{"formula": "cubic perovskite TiBaO3", "xc": "r²SCAN+rVV10", "total spin moment [μB/formula unit]": 0.00}
{"formula": "CaCuAs", "sg": "P63/mmc", "xc": "hybrid DFT (HSE06)", "total spin moment [μB/formula unit]": 0.00}
{"formula": "BiLu2S3Cl3", "sg": "Pmmn, no. 59", "xc": "r²SCAN+D4", "magnetic moment [μB/formula unit]": 0.00}
{"formula": "Cs2AgSbCl6 double perovskite", "sg": "Fm-3m", "xc": "r²SCAN+rVV10", "total magnetization [μB per formula unit]": 0.00}
{"formula": "Ga2Ba3N4", "sg": "Pnna, no. 52", "xc": "r²SCAN+rVV10", "total spin moment [μB per formula unit]": 0.00}
{"formula": "ZnCuK2Sb2", "sg": "P-6m2, no. 187", "xc": "r²SCAN+rVV10", "total spin moment [μB/formula unit]": 0.00}
{"formula": "IrTe2I", "sg": "Iba2, no. 45", "xc": "r²SCAN+rVV10", "net magnetic moment per f.u. [μB]": 0.00}
{"formula": "AlRuN2", "sg": "P-4m2, no. 115", "xc": "DFT (PBEsol)", "remark": "another spin order may be lower", "total magnetic moment [μB per formula unit]": 0.54}
{"formula": "TaCuAg2Te4", "sg": "P-42m, no. 111", "xc": "DFT (r2SCAN)", "magnetic moment [μB per formula unit]": 0.00}
{"formula": "AgPTe", "sg": "Pnma, no. 62", "xc": "DFT (r2SCAN)", "total spin moment per formula unit [μB]": 0.00}
{"formula": "Ta4Ni2S7O5", "sg": "Amm2, no. 38", "xc": "DFT (PBEsol)", "remark": "another spin order may be lower", "total magnetization [μB per formula unit]": 0.92}
{"formula": "BaPt2Sn2", "sg": "P4/nmm", "xc": "DFT (r2SCAN)", "total spin moment [μB per formula unit]": 0.00}
{"formula": "Ba2HfMnO6", "sg": "P4/mmm", "xc": "r²SCAN+rVV10", "remark": "not the ground state", "net magnetic moment per f.u. [μB]": 3.0}
{"formula": "Zn8Cu2Mn", "sg": "P-1, no. 2", "xc": "DFT (r2SCAN)", "magnetic moment per formula unit [μB]": 0.00}
{"formula": "RuCs4O4", "sg": "I4/m, no. 87", "xc": "hybrid DFT (HSE06)", "remark": "not the ground state", "total spin moment [μB per formula unit]": 2.00}
{"formula": "ScFePd2", "sg": "I4/mmm", "xc": "DFT (r2SCAN)", "remark": "the magnetic order is undecided", "magnetic moment per formula unit [μB]": 3.3}